Computed values

Task: estimate the r2SCAN result for Ba(SCN)Cl (space group P21/m).
Answer: isochoric specific heat at 298 K 0.442 J/(g K)

Task: estimate the PET-OMat-S (machine-learned potential) result for tetragonal CoFeVSi (space group P4222).
Answer: lowest optical phonon at the zone centre (negative if imaginary) 146.7 cm⁻¹

Q: What does a learned potential give for amorphous Si0.67Al0.25La0.08O1.55N0.19?
A: The density is 2.844 g/cm³, the number density is 73.198 atoms/nm³ and the mean coordination of the cations is 4.288.

Q: What does r2SCAN give for Co2Fe3 (space group C2/m) (+1.2% biaxial strain in the (001) plane)?
A: The net magnetic moment is 2.4 μB/atom.

Task: estimate the r2SCAN+SOC result for tetragonal AuOs2Sc3 (space group P4/mmm).
Answer: density of states within about 0.4 eV of the Fermi level 0.431 states/eV per atom

Task: estimate the r2SCAN result for ScZrSi2 (space group Amm2).
Answer: unscreened plasma energy of free electrons 3.38 eV, least unscreened plasma energy over polarisations 2.49 eV, lowest plasmon 17.22 eV, sunlight absorbed by an opaque piece 49 %, daylight through a 10 nm film 28 % and width of hyperbolic range 0.00 eV

Task: estimate the r2SCAN result for Hf3Ti2In3 (space group P63/mcm).
Answer: states at Fermi level with spin-orbit coupling 0.64 per eV per atom

Task: estimate the PBEsol+DMFT result for monoclinic SbMnSe5 (space group P21/m).
Answer: largest lasting moment of a d shell in the paramagnet 3.305 μB and largest instantaneous moment of a d shell 3.516 μB

Task: estimate the r2SCAN result for monoclinic La2B2C3 (space group C2/m).
Answer: energy above hull 59 meV/atom, cohesive energy 6.57 eV/atom and density 4.88 g/cm³

Q: What does r2SCAN give for RbKPb2F6 (space group Amm2)?
A: The mean electron effective mass is 0.67 m_e.

Q: What does PET-OMAD-S (machine-learned potential) give for rhombohedral ordered Mg0.4Zn0.6S0.6Te0.4 (space group R3m)?
A: The bulk modulus is 53 GPa.

Q: What does r2SCAN give for hexagonal CuYbGe (space group P63/mmc)?
A: The shear modulus is 40.1 GPa, the Young's modulus is 102 GPa, the Poisson ratio is 0.27, the density is 8.95 g/cm³, the hydrostatic bulk modulus is 60.8 GPa and the universal anisotropy index is 2.2.
Experiment gives CuYbGe (hexagonal) a density of 9.49 g/cm³ (298 K).

Q: What does r2SCAN give for tetragonal CrMoTa2 (space group P4/mmm)?
A: The electrons per atom (filled shells, Ta 5d) is 3.9, the band centre from the Fermi level (filled shells, Ta 5d) is -2.14 eV, the electrons per atom (filled shells, Mo 4d) is 5.4, the band centre from the Fermi level (filled shells, Mo 4d) is -2.08 eV, the electrons per atom (filled shells, Cr 3d) is 5.2 and the band centre from the Fermi level (filled shells, Cr 3d) is -1.52 eV.

Task: estimate the r2SCAN result for tetragonal Ga16Fe3Sc4 (space group P4/mmm).
Answer: density 6.48 g/cm³, energy above competing phases 20 meV/atom, cohesive energy 3.67 eV/atom and states at Fermi level 0.33 per eV per atom

Task: estimate the r2SCAN+rVV10 result for K3Ba2Bi5O15 (space group R-3m).
Answer: contrast of the reflectance between polarisations at 555 nm 0 points

Q: What does r2SCAN + spin-orbit coupling give for C6H9N3OS (space group P21/c)?
A: The valence spin splitting is 0.00 meV, the valence spin splitting coefficient α is 0.00 eV Å, the conduction spin splitting is 0.00 meV and the conduction spin splitting coefficient α is 0.00 eV Å.

Task: estimate the r2SCAN+rVV10 result for monoclinic CuCo3TaAs4 (space group Pm).
Answer: formation energy -0.3 eV/atom

Task: estimate the r2SCAN+rVV10 result for triclinic C13H14N2O3S (space group P-1).
Answer: volume 9 Å³/atom

Task: estimate the r2SCAN result for tetragonal Cu2Pt9Nb (space group P4/mmm).
Answer: mean interband ε2 from 800 to 2500 nm 57

Task: estimate the HSE06 result for a tungsten interstitial in scheelite calcium tungstate.
Answer: transition level above valence band (+4/+3) 2.04 eV, transition level below conduction band (+4/+3) 3.64 eV, transition level above valence band (+3/+2) 2.34 eV, transition level below conduction band (+3/+2) 3.34 eV, transition level above valence band (+2/+1) 3.47 eV and transition level below conduction band (+2/+1) 2.21 eV

Q: What does r2SCAN give for CaTbScO4 (space group Pnma)?
A: The volume is 13 Å³/atom.

Q: What does r2SCAN+rVV10 give for triclinic C14H14BrNO3 (space group P-1)?
A: The quadrupole coupling size (Br) is 507 MHz and the highest NQR line (Br) is 254 MHz.

Q: What does r2SCAN+U give for triclinic Fe4Ba4O11 (space group P1)?
A: The density is 5.95 g/cm³ and the energy above competing phases is 14 meV/atom.

Task: estimate the r2SCAN+rVV10 result for amorphous Nb2O5–La2O3–HfO2 (47.2 mol% Nb2O5, 41.5 mol% La2O3, 11.3 mol% HfO2) (remark: a learned potential made the glass).
Answer: density 5.775 g/cm³, Young's modulus 84.1 GPa, mean coordination of the cations 6.67, mean bond length 2.260 Å and formation energy -3.36 eV/atom

Q: What does r2SCAN+rVV10 give for hexagonal BiBaK (space group P63/mmc)?
A: The formation energy is -0.9 eV/atom.

Q: What does r2SCAN give for orthorhombic Al5Pd3Sr2 (space group Ibam)?
A: The width of hyperbolic range is 0.00 eV and the mean interband ε2 from 800 to 2500 nm is 46.

Task: estimate the r2SCAN result for hexagonal Al3AuMg3Si2 (space group P-62m).
Answer: resistivity times mean free path along worst axis 26.6 ×10⁻¹⁶ Ω m²

Task: estimate the r2SCAN result for hexagonal AlTaNi2 (space group P63/mmc).
Answer: volume 13 Å³/atom

Q: What does r2SCAN + spin-orbit coupling give for Ca2ZnP2 (space group P21/c)?
A: The valence spin splitting is 0.00 meV, the valence spin splitting coefficient α is 0.00 eV Å, the conduction spin splitting is 0.00 meV and the conduction spin splitting coefficient α is 0.00 eV Å.

Task: estimate the LC-ωPBE result for monoclinic ThCs2I2Br4 (space group C2/m).
Answer: calculated band gap 9.8 eV

Task: estimate the r2SCAN+U result for CuTi2O2(PO4)2 (space group P21/c).
Answer: bulk modulus 99 GPa

Task: estimate the r2SCAN result for Ag3PO4 (space group R3c).
Answer: elastic constant (C11) 105 GPa, elastic constant (C12) 82.1 GPa, elastic constant (C13) 72.0 GPa, elastic constant (C33) 89.1 GPa, elastic constant (C44) 15.6 GPa and elastic constant (C14) 5.3 GPa